Task: estimate the r²SCAN result for CrNi9Ga2 (P4/mmm).
Answer: magnetic moment 1.67 μB/formula unit

Q: What does r2SCAN+rVV10 give for Ta4MoS2 (I4/mmm)?
A: The total magnetic moment per formula unit is 0.00 μB.

Task: estimate the GGA-PBE result for Ca2YAs2 (P-3m1).
Answer: magnetic moment per formula unit 0.00 μB

Q: What does r²SCAN give for Ti8Co3Ni (C2/m) (remark: another spin order may be lower)?
A: The total spin moment is 1.66 μB per formula unit.

Q: What does r²SCAN give for NaBa4SiS4 (C2)?
A: The magnetic moment is 0.00 μB per formula unit.

Task: estimate the r²SCAN result for Ce3ON3 (I-43m).
Answer: net moment 1.00 μB/formula unit

Task: estimate the r²SCAN result for Ac2CoSi3 (Fmmm).
Answer: net magnetic moment 0.00 μB per formula unit

Task: estimate the GGA-PBE result for CoIr (P-3m1) (remark: other calculations of this phase find no net moment).
Answer: net moment 1.63 μB/formula unit

Q: What does r²SCAN give for Co2Ag2CuNi (C2/m) (remark: another spin order may be lower)?
A: The magnetic moment is 4.41 μB per formula unit.

Q: What does r²SCAN give for SnGe3O8 (P3_221)?
A: The total magnetic moment per formula unit is 0.00 μB.

Task: estimate the r²SCAN result for BiAsO3 (P2_1/m).
Answer: total magnetic moment per formula unit 0.00 μB

Q: What does r²SCAN give for SrCo6S8 (R-3)?
A: The net magnetic moment is 0.00 μB/formula unit.

Q: What does vdW-DF-cx give for HfMnGe (P-62m)?
A: The total spin moment is 2.48 μB per formula unit.

Task: estimate the r²SCAN result for TaMn3Ni12 (P4/mmm) (remark: the magnetic order is undecided).
Answer: magnetic moment per formula unit 16.38 μB

Q: What does LDA give for CoPS3 (C2) (remark: not the ground state; doubtful)?
A: The total magnetic moment is 0.00 μB/formula unit.

Q: What does LDA give for FeSe (P63/mmc) (remark: other calculations of this phase find no net moment)?
A: The total magnetic moment per formula unit is 1.81 μB.

Task: estimate the r²SCAN result for Li6MgSn (Fm-3m).
Answer: M_tot 0.00 μB per formula unit

Q: What does r²SCAN give for FeIrAl2 (I4/mmm)?
A: The total spin moment per formula unit is 0.00 μB.

Q: What does r2SCAN+rVV10 give for Ca5P8 (P-1)?
A: The total spin moment is 0.00 μB/formula unit.

Task: estimate the GGA-PBEsol result for TiTa8AlC6 (P-6m2).
Answer: total magnetic moment 0.45 μB/formula unit

Q: What does r²SCAN give for t-LiMnO2?
A: The magnetic moment is 0.00 μB/formula unit.

Q: What does r²SCAN give for Tm6C2O2N (P-3m1) (remark: 4f moments left out)?
A: The magnetic moment per formula unit is 0.00 μB.

Task: estimate the r²SCAN result for EuUS2 (P4/nmm).
Answer: total magnetic moment 0.00 μB/formula unit

Q: What does WC give for cubic perovskite SrFeO3?
A: The total magnetic moment is 3.48 μB per formula unit.

Q: What does r²SCAN give for Ba7Pt5 (C2/m)?
A: The magnetic moment per formula unit is 0.00 μB.

Task: estimate the r²SCAN result for K2NaCu3As2 (R3m).
Answer: magnetic moment 0.00 μB/formula unit

Task: estimate the GGA-PBEsol result for VFe3 (I4/mmm) (remark: doubtful; another spin order may be lower).
Answer: net magnetic moment 5.36 μB per formula unit

Task: estimate the BEEF-vdW result for L10 MnNi (remark: other calculations of this phase find no net moment).
Answer: magnetic moment 4.30 μB/formula unit

Q: What does r2SCAN+rVV10 give for Cs2PtTe2S (P1)?
A: The magnetic moment is 0.00 μB per formula unit.

Q: What does r²SCAN give for Zr3O (P6_3/mcm)?
A: The net moment is 0.00 μB/formula unit.

Q: What does r²SCAN give for YMn4C4 (I4/m)?
A: The magnetic moment is 1.46 μB per formula unit.

Q: What does r²SCAN give for Li14Mn2O9 (P-3) (remark: another spin order may be lower)?
A: The M_tot is 10.0 μB per formula unit.